First-principles data

We ran r2SCAN on cubic NiF3 (Pm-3m, no. 221) (at the lattice parameters of TiF3) and found that its average nearest-neighbor distance ⟨dNN⟩ is 1.956 angstrom and its average distance from the Ni site to its 6 nearest neighbors is 1.956 angstrom. We ran r2SCAN on rhombohedral GeSi8C (R3m, no. 160) (at the lattice parameters of SnSi8C) and found that its average nearest-neighbor distance ⟨dNN⟩ is 2.260 angstrom and its average distance from the Ge site to its 4 nearest neighbors is 2.386 angstrom. We ran HSE06 on rhombohedral BiGaCl6 (R-3, no. 148) (at the lattice parameters of BiAlCl6) and found that its average nearest-neighbor distance ⟨dNN⟩ is 2.417 angstrom and its average distance from the Ga site to its 6 nearest neighbors is 2.373 angstrom. We ran HSE06+D3 on monoclinic Sr2CaBr6 (C2/m, no. 12) (+1.5% strain along [001], no Poisson relaxation) and found that its average nearest-neighbor distance ⟨dNN⟩ is 2.977 angstrom, its shortest bond length from Ca to its first coordination sphere is 2.923 angstrom and its longest Ca–neighbour distance in the first coordination sphere is 2.947 angstrom. When orthorhombic ordered PbZr0.5Ti0.5O3 (Pmm2, no. 25) (under biaxial strain of +1.5% in the (001) plane, other dimensions fixed) is calculated with PBEsol, the average nearest-neighbor distance ⟨dNN⟩ is 2.044 angstrom, the shortest bond length from Zr to its first coordination sphere is 1.972 angstrom and the longest Zr–neighbour distance in the first coordination sphere is 2.292 angstrom. We ran r2SCAN on rhombohedral PdCu2Li2 (R-3m, no. 166) (at the lattice parameters of PdCu2Zn2) and found that its average nearest-neighbor distance ⟨dNN⟩ is 2.537 angstrom and its average distance from the Li site to its 14 nearest neighbors is 2.733 angstrom. When monoclinic Pb4CdTe5(100) (C2/m, no. 12) (15.4 Å thick) is calculated with HSE06, the average nearest-neighbor distance ⟨dNN⟩ is 3.010 angstrom, the vertical distance between the film's topmost and bottommost nuclei is 14.86 angstrom and the separation of the closest pair of atoms is 2.769 angstrom. We ran r2SCAN on moganite (SiO2) (+3% strain along [100], no Poisson relaxation) and found that its average nearest-neighbor distance ⟨dNN⟩ is 1.612 angstrom, its shortest bond length from O to its first coordination sphere is 1.609 angstrom and its longest O–neighbour distance in the first coordination sphere is 1.623 angstrom.